Crystal  Symmetry  Functional  Unit cell volume (8 atoms) [Å³]
ordered Sc₂Si₀.₅Ge₀.₅Te  No. 10  PBEsol  178.0